With r2SCAN, we obtain for Li2MgTi3Sb2Te3 (R3m) a cell volume V (hexagonal axes) of 770.9 Å³ and a number of formula units Z of 3.
With r²SCAN+rVV10, we obtain for SnS (R3m) a cell volume V (hexagonal axes, Z = 3) of 147.2 Å³.
Calculations on HfGaAs (P4/nmm) with PBEsol yield a cell volume V of 109.4 Å³, a number of formula units Z of 2 and a volume per atom of 18.23 Å³.
With TM, we obtain for Mg2ZrIn (P4/mmm) a cell volume V (4 atoms) of 86.65 Å³.
With r2SCAN, we obtain for Ga (I-43d) a cell volume V of 213.7 Å³ and a number of atoms in the cell of 12.
Calculations on Sr2TaNbO6 (Fm-3m) with r²SCAN+rVV10 yield a cell volume V of 523.8 Å³ and a number of atoms in the cell of 40.
With EAM (force field), we obtain for TiCoCu (P4/nmm) (remark: doubtful: it relaxed to a cell whose proportions differ from the given one's by over 8%) a cell volume V (6 atoms) of 80.69 Å³ and a volume per atom of 13.45 Å³.
With r2SCAN, we obtain for Na2BaO2 (I-42d) a cell volume V of 390.4 Å³ and a number of atoms in the cell of 20.
With r2SCAN, we obtain for LaTeF (P6_3/mmc) a cell volume V of 146.0 Å³ and a number of atoms in the cell of 6.
Calculations on MgZn4InAlO8 (P2/m) with r2SCAN yield a cell volume V (Z = 2) of 345.3 Å³ and a volume per atom of 11.51 Å³.
With r2SCAN, we obtain for Y4O (Pm-3m) a cell volume V of 122.3 Å³ and a number of atoms in the cell of 5.
Calculations on Nb3Si2 (P4/mbm) with r2SCAN yield a cell volume V (10 atoms) of 158.5 Å³ and a volume per atom of 15.85 Å³.